Calculated properties

## In₅PAs₂Sb₂ in Imm2
PET-OMat-S (machine-learned potential) results
lowest optical phonon frequency at Γ (imaginary shown as negative): 38.89 1/cm

## CdZn₂S₂Se in C222
DFT (r2SCAN) results
lowest optical phonon frequency at Γ (imaginary shown as negative): 27.72 1/cm
direction-averaged optical dielectric constant: 7.311
mean long-wavelength refractive index: 2.704

## PbHgBe₂Te₄ in P3m1
PET-MAD-S 1.6 (machine-learned potential) results
lowest optical phonon frequency at Γ (imaginary shown as negative): 15.02 1/cm

## Ti3NiRh2 in P4/mmm
hybrid DFT (HSE06) results
lowest optical phonon frequency at Γ (imaginary shown as negative): -112.1 1/cm

## SnTe₂ in P3̄m1
DFT (LDA) results
lowest optical phonon frequency at Γ (imaginary shown as negative): 110.5 1/cm

## HfSc₃Ta₄Ga₄ in I4mm
SevenNet-0 (machine-learned potential) results
lowest optical phonon frequency at Γ (imaginary shown as negative): 28.75 1/cm

## SrMgAuSi₂ in I4̄m2
DFT-PBEsol results
lowest optical phonon frequency at Γ (imaginary shown as negative): 86.82 1/cm
e-ph resistivity at 300 K (I ∥ ab): 12.35 μΩ-cm
phonon-limited electrical resistivity ρc at 300 K: 14.00 μΩ-cm
electron-phonon interaction constant lambda: 0.238
electronic mean free path at T = 300 K: 16.26 nm

## Sb₄O₂S₂TeSe in Cm, +2% [010] uniaxial strain
PET-OMat-S+D3(BJ) (machine-learned potential) results
lowest optical phonon frequency at Γ (imaginary shown as negative): 31.61 1/cm

## SrHgSi in P6₃/mmc, +2.4% [0001] uniaxial strain
PET-MAD-S 1.6 (machine-learned potential) results
lowest optical phonon frequency at Γ (imaginary shown as negative): 39.50 1/cm

## Ru₄GeSi₃ in R3, at 2 gigapascals
DFT-PBEsol results
lowest optical phonon frequency at Γ (imaginary shown as negative): 151.4 1/cm
isotropic average of the lattice thermal conductivity tensor at 300 K: 11.78 W/m·K
lattice thermal conductivity perpendicular to the c axis at 300 K: 11.42 W/m·K
phonon thermal conductivity along the c-axis at 300 K: 12.51 W/m·K
directionally averaged lattice thermal conductivity at 300 K without isotope scattering: 12.15 W/m·K

## HfIrCuAl in F4̄3m
hybrid DFT (HSE06) results
lowest optical phonon frequency at Γ (imaginary shown as negative): 95.08 1/cm

## RbK2ReO4 in I-4
DFT (r2SCAN) results
lowest optical phonon frequency at Γ (imaginary shown as negative): 79.95 1/cm

## Nb₃MoS₈ in R3m, (0001) plane strained biaxially by +3%
r2SCAN+D3(BJ) results
lowest optical phonon frequency at Γ (imaginary shown as negative): 64.67 1/cm

## CsK₂InCl₄ in P2/m, using the RbK₂InCl₄ cell parameters
PET-OMAD-S (machine-learned potential) results
lowest optical phonon frequency at Γ (imaginary shown as negative): 28.75 1/cm

## Sn₇Se₂Te₅ in C2/m
MACE-MPA-0 (machine-learned potential) results
lowest optical phonon frequency at Γ (imaginary shown as negative): -31.76 1/cm

## K₂GaBiO₄ in P2/m
MACE-MPA-0 (machine-learned potential) results
lowest optical phonon frequency at Γ (imaginary shown as negative): -139.3 1/cm

## BaLaAuO₄ in I4mm
hybrid DFT (HSE06) results
lowest optical phonon frequency at Γ (imaginary shown as negative): -81.01 1/cm

## Ta₄W₅ in I4/mmm
MACE-MPA-0 (machine-learned potential) results
lowest optical phonon frequency at Γ (imaginary shown as negative): 104.2 1/cm

## LiLaScCd in F-43m
DFT-PBEsol results
lowest optical phonon frequency at Γ (imaginary shown as negative): 103.8 1/cm

## Ba4TeSe3 in R-3m
DFT-PBEsol results
lowest optical phonon frequency at Γ (imaginary shown as negative): 47.15 1/cm
direction-averaged optical dielectric constant: 5.740
mean long-wavelength refractive index: 2.396
birefringence (ne − no): -0.009

## SrNiAuAg in R3m
MACE-MPA-0 (machine-learned potential) results
lowest optical phonon frequency at Γ (imaginary shown as negative): 59.34 1/cm

## RbTaSBr₄ in C2
optB88-vdW results
lowest optical phonon frequency at Γ (imaginary shown as negative): 44.03 1/cm

## LiAsF6 in R-3
DFT-PBEsol results
lowest optical phonon frequency at Γ (imaginary shown as negative): 83.09 1/cm

## Sc₂Ga₃N₅ in Imm2
MACE-MPA-0 (machine-learned potential) results
lowest optical phonon frequency at Γ (imaginary shown as negative): 91.23 1/cm

## MgAg₂GeS₄ in I4̄
DFT (r2SCAN) results
lowest optical phonon frequency at Γ (imaginary shown as negative): 30.75 1/cm
isotropic average of the lattice thermal conductivity tensor at 300 K: 0.764 W/m·K
lattice thermal conductivity perpendicular to the c axis at 300 K: 0.789 W/m·K
phonon thermal conductivity along the c-axis at 300 K: 0.714 W/m·K
directionally averaged lattice thermal conductivity at 300 K without isotope scattering: 0.767 W/m·K

## InGa₃N₄ in R3m
PET-OMat-S (machine-learned potential) results
lowest optical phonon frequency at Γ (imaginary shown as negative): 78.87 1/cm

## HfSnSi₂CGe₃ in Cm
DFT-PBEsol results
lowest optical phonon frequency at Γ (imaginary shown as negative): 56.59 1/cm

## RbPBr6 in C2/m, +3% biaxial strain in the (001) plane, other dimensions held
DFT (LDA) results
lowest optical phonon frequency at Γ (imaginary shown as negative): 19.19 1/cm

## Pd₅Pt in P4/mmm
HISS results
lowest optical phonon frequency at Γ (imaginary shown as negative): 60.31 1/cm

## HfTeF₂ in R3m
PET-MAD-S 1.6 (machine-learned potential) results
lowest optical phonon frequency at Γ (imaginary shown as negative): 117.8 1/cm

## In₃Ga₂As₄Sb in R3m, at 1.5 gigapascals
DFT (r2SCAN) results
lowest optical phonon frequency at Γ (imaginary shown as negative): 28.06 1/cm

## Ti₃TaIn₂ in P4/mmm, at 10 gigapascals
DFT (r2SCAN) results
lowest optical phonon frequency at Γ (imaginary shown as negative): 107.2 1/cm